{"formula": "NaCdInSb2", "sg": "P2/m", "xc": "r2SCAN+rVV10", "magnetic moment [μB per formula unit]": 0.00}
{"formula": "MnFe2PdNi2 intermetallic", "sg": "Pmmm", "xc": "DFT (PBEsol)", "remark": "not the ground state", "magnetic moment [μB per formula unit]": 9.12}
{"formula": "B5CK", "sg": "P3_1", "xc": "DFT (r2SCAN)", "magnetic moment [μB per formula unit]": 0.00}
{"formula": "fluorite-type barium fluoride", "xc": "DFT (r2SCAN)", "magnetic moment [μB per formula unit]": 0.00}
{"formula": "tungsten nickel phosphide WNiP", "sg": "Pnma", "xc": "DFT (r2SCAN)", "magnetic moment [μB per formula unit]": 0.00}
{"formula": "RbCl3", "sg": "I4/mcm", "xc": "r2SCAN+rVV10", "magnetic moment [μB per formula unit]": 0.00}
{"formula": "Ca2I4LaP", "sg": "P3m1", "xc": "DFT (r2SCAN)", "magnetic moment [μB per formula unit]": 0.00}
{"formula": "barium gallium carbide Ba7Ga6C36", "sg": "P-62m", "xc": "r2SCAN+rVV10", "magnetic moment [μB per formula unit]": 0.00}
{"formula": "manganese(II) bromide", "sg": "P-3m1", "xc": "revPBE+D3", "remark": "D3 may have made this false; in its own antiferromagnetic order", "magnetic moment [μB per formula unit]": 0.00}
{"formula": "vanadium tin sulfide VSnS4", "sg": "P2_1/c", "xc": "OFR2", "remark": "another spin order may be lower", "magnetic moment [μB per formula unit]": 1.35}
{"formula": "La5Ga intermetallic", "sg": "C2/m", "xc": "DFT (r2SCAN)", "magnetic moment [μB per formula unit]": 0.30}
{"formula": "platinum manganese", "sg": "P4/mmm", "xc": "DFT (LDA)", "magnetic moment [μB per formula unit]": 0.00}
{"formula": "AsNaS2", "sg": "P2_1/c", "xc": "r2SCAN+rVV10", "magnetic moment [μB per formula unit]": 0.00}
{"formula": "zinc gallium arsenide ZnGa2As2", "sg": "P3m1", "xc": "r2SCAN+rVV10", "magnetic moment [μB per formula unit]": 0.00}
{"formula": "LaTh2 intermetallic", "sg": "P4/nmm", "xc": "DFT (r2SCAN)", "magnetic moment [μB per formula unit]": 0.00}
{"formula": "VNiGa intermetallic", "sg": "P6_3/mmc", "xc": "DFT (r2SCAN)", "magnetic moment [μB per formula unit]": 0.00}
{"formula": "lead tantalum selenide PbTaSe2", "sg": "P-6m2", "xc": "r2SCANh", "magnetic moment [μB per formula unit]": 0.19}
{"formula": "sodium manganese telluride NaMnTe2", "sg": "R-3m", "xc": "DFT (r2SCAN)", "magnetic moment [μB per formula unit]": 4.0}
{"formula": "Li2SrAl2Sn2", "sg": "R-3m", "xc": "DFT (r2SCAN)", "magnetic moment [μB per formula unit]": 0.00}
{"formula": "gallium titanium oxide GaTi15O32", "sg": "C2", "xc": "DFT (r2SCAN)", "remark": "the magnetic order is undecided", "magnetic moment [μB per formula unit]": 1.0}
{"formula": "Zr6Co2Ga", "sg": "Immm", "xc": "DFT (r2SCAN)", "magnetic moment [μB per formula unit]": 0.00}
{"formula": "Ti15Mo intermetallic", "sg": "P-6m2", "xc": "DFT (r2SCAN)", "magnetic moment [μB per formula unit]": 0.00}
{"formula": "manganese cobalt silicide Mn2CoSi", "sg": "F-43m", "xc": "DFT (LDA)", "magnetic moment [μB per formula unit]": 2.94}
{"formula": "cerium plutonium hydride CePu2H8", "sg": "Immm", "xc": "DFT (r2SCAN)", "magnetic moment [μB per formula unit]": 0.00}
{"formula": "Al3GeLiSb2", "sg": "P3m1", "xc": "DFT (r2SCAN)", "magnetic moment [μB per formula unit]": 0.00}
{"formula": "beryllium hafnium fluoride BeHfF6", "sg": "R-3", "xc": "rev-vdW-DF2", "magnetic moment [μB per formula unit]": 0.00}
{"formula": "orthorhombic gadolinium aluminate", "xc": "DFT (r2SCAN)", "magnetic moment [μB per formula unit]": 0.00}
{"formula": "VTaFe4 intermetallic", "sg": "F-43m", "xc": "LDA (VWN)", "remark": "doubtful", "magnetic moment [μB per formula unit]": 4.19}
{"formula": "rubidium hexafluoroiridate(V)", "sg": "R-3m", "xc": "Hartree-Fock", "remark": "other calculations of this phase find no net moment", "magnetic moment [μB per formula unit]": 2.0}
{"formula": "NiAu intermetallic", "sg": "P4/nmm", "xc": "DFT (PBEsol)", "remark": "other calculations of this phase find no net moment", "magnetic moment [μB per formula unit]": 0.50}
{"formula": "manganese iron boride MnFeB2", "sg": "Pmc2_1", "xc": "RPBE", "magnetic moment [μB per formula unit]": 3.30}
{"formula": "iron aluminum silicide Fe3Al2Si", "sg": "P4/mmm", "xc": "HSE12", "remark": "another spin order may be lower", "magnetic moment [μB per formula unit]": 3.10}